DFT results

r²SCAN with HSE06 band edges run on Fe3Ni on an amorphous Al2O3 substrate (remark: a learned potential made the glass; doubtful) finished: Schottky barrier height for holes = 3.969 eV
r²SCAN with hybrid band edges run on amorphous Al0.5Si0.5O1.07N0.46 on a 4H-SiC substrate (remark: a learned potential made the glass) finished: band offset VBM(4H-SiC) − VBM(Al0.5Si0.5O1.07N0.46) = 1.77 eV
r²SCAN with HSE06 band edges run on VY on an amorphous HfO2 substrate (remark: a learned potential made the glass; doubtful) finished: Schottky barrier height for holes = 4.51 eV
r²SCAN with HSE06 band edges run on Au3Ti on an amorphous HfO2 substrate (remark: a learned potential made the glass; doubtful) finished: Schottky barrier height for holes = 3.89 eV
r²SCAN with hybrid band edges run on amorphous Be0.6Ti0.4O1.4 on a GaN substrate (remark: a learned potential made the glass) finished: band offset VBM(GaN) − VBM(Be0.6Ti0.4O1.4) = 1.203 eV
r²SCAN with HSE06 band edges run on Hf3Co on an amorphous SiO2 substrate (remark: a learned potential made the glass; doubtful) finished: Schottky barrier height for holes = 5.491 eV
r²SCAN with HSE06 band edges run on AlIr on amorphous Al2O3 (remark: a learned potential made the glass; doubtful) finished: Schottky barrier height for holes = 4.20 eV
r²SCAN with hybrid band edges run on amorphous B0.6Tm0.4O1.5 on a 4H-SiC substrate (remark: a learned potential made the glass; 4f levels left out) finished: band offset VBM(4H-SiC) − VBM(B0.6Tm0.4O1.5) = 2.876 eV
r²SCAN with HSE06 band edges run on crystalline Mo3Cd on an amorphous ZrO2 substrate, with 4.5 O/nm² at the interface (remark: a learned potential made the glass; doubtful) finished: Schottky barrier height for holes = 3.611 eV
r²SCAN with hybrid band edges run on amorphous Al0.9In0.1O1.5 on a 4H-SiC substrate (remark: a learned potential made the glass) finished: band offset VBM(4H-SiC) − VBM(Al0.9In0.1O1.5) = 3.10 eV
r²SCAN with HSE06 band edges run on crystalline HfTaC2 on an amorphous ZrO2 substrate, with 2 O/nm² at the interface (remark: a learned potential made the glass; doubtful) finished: Schottky barrier height for holes = 3.199 eV
r²SCAN with hybrid band edges run on amorphous Si0.7P0.3O1.84N0.2 on a GaN substrate (remark: a learned potential made the glass) finished: band offset VBM(GaN) − VBM(Si0.7P0.3O1.84N0.2) = 1.30 eV
r²SCAN+rVV10 with HSE06 band edges run on Co2Al9(101) (P21/c) on a Ge2Sb2Te5(0001) (P-3m1) substrate (remark: this method failed a lab check: a barrier's change between two metals on one substrate) finished: Schottky barrier height for holes = 0.33 eV
r²SCAN+rVV10 with HSE06 band edges run on monolayer Bi2Se3/ZrSiSe interface (remark: this method failed a lab check: a barrier's change between two contacts, against spectra) finished: Schottky barrier height for holes = 1.349 eV
r²SCAN with HSE06 band edges run on Ta3Al on an amorphous ZrO2 substrate (remark: a learned potential made the glass; doubtful) finished: Schottky barrier height for holes = 4.055 eV
r²SCAN with hybrid band edges run on amorphous Al0.5Si0.5O1.5N0.17 on a GaN substrate (remark: a learned potential made the glass) finished: band offset VBM(GaN) − VBM(Al0.5Si0.5O1.5N0.17) = 1.074 eV
r²SCAN with HSE06 band edges run on Ni3Cu on an amorphous HfO2 substrate (remark: a learned potential made the glass; doubtful) finished: Schottky barrier height for holes = 3.62 eV
r²SCAN with HSE06 band edges run on largely disordered AlTl on an amorphous ZrO2 substrate, with 7 O/nm² at the interface (remark: a learned potential made the glass; doubtful) finished: Schottky barrier height for holes = 4.044 eV
r²SCAN with hybrid band edges run on amorphous Ga0.9Ba0.1O1.45 on a 4H-SiC substrate (remark: a learned potential made the glass) finished: band offset VBM(4H-SiC) − VBM(Ga0.9Ba0.1O1.45) = 2.56 eV
r²SCAN+rVV10 with HSE06 band edges run on monolayer Bi2Se3/Rh(100) interface (remark: the sheet didn't stay whole; this method failed a lab check: a barrier's change between two contacts, against spectra) finished: Schottky barrier height for holes = 1.446 eV
r²SCAN with HSE06 band edges run on Ca/CdZnTe2(001) Schottky contact (remark: this method failed a lab check: a barrier's change between two contacts on one III–V crystal; this method failed a lab check: a barrier's change between two nitrides or other such compounds on Si or Ge) finished: Schottky barrier height for holes = 1.49 eV
r²SCAN with HSE06 band edges run on largely disordered Zr3Ni on amorphous Al2O3 with 4.5 O/nm² between them (remark: a learned potential made the glass; doubtful) finished: Schottky barrier height for holes = 4.868 eV
r²SCAN with HSE06 band edges run on largely disordered Mg3Pt on an amorphous HfO2 substrate, with 2 O/nm² at the interface (remark: a learned potential made the glass; doubtful) finished: Schottky barrier height for holes = 4.524 eV
r²SCAN with HSE06 band edges run on crystalline Zr on an amorphous HfO2 substrate, with 7 O/nm² at the interface (remark: a learned potential made the glass; doubtful) finished: Schottky barrier height for holes = 4.308 eV
r²SCAN+rVV10 with HSE06 band edges run on I4/mmm MoSi2(110) on R-3m TlBiS2(0001) (remark: this method failed a lab check: a barrier's change between two metals on one substrate) finished: Schottky barrier height for holes = 0.884 eV
r²SCAN with HSE06 band edges run on PdSi on an amorphous Al2O3 substrate (remark: a learned potential made the glass; doubtful) finished: Schottky barrier height for holes = 4.115 eV
r²SCAN with HSE06 band edges run on La on an amorphous HfO2 substrate (remark: a learned potential made the glass; doubtful) finished: Schottky barrier height for holes = 4.653 eV
r²SCAN with hybrid band edges run on amorphous Nb0.8Y0.2O2.3 on a monolayer WSe2 substrate (remark: a learned potential made the glass; this method failed its lab check) finished: band offset VBM(WSe2) − VBM(Nb0.8Y0.2O2.3) = 3.588 eV
r²SCAN with HSE06 band edges run on Ir3La on an amorphous Al2O3 substrate (remark: a learned potential made the glass; doubtful) finished: Schottky barrier height for holes = 4.544 eV
r²SCAN with HSE06 band edges run on Al3Ru on an amorphous HfO2 substrate (remark: a learned potential made the glass; doubtful) finished: Schottky barrier height for holes = 4.503 eV
r²SCAN with hybrid band edges run on amorphous Al0.5Ta0.5O1.71N0.19 on 4H-SiC (remark: a learned potential made the glass) finished: band offset VBM(4H-SiC) − VBM(Al0.5Ta0.5O1.71N0.19) = 1.97 eV
r²SCAN with hybrid band edges run on amorphous Al0.8Ga0.2O1.29N0.14 on a GaN substrate (remark: a learned potential made the glass) finished: band offset VBM(GaN) − VBM(Al0.8Ga0.2O1.29N0.14) = 1.211 eV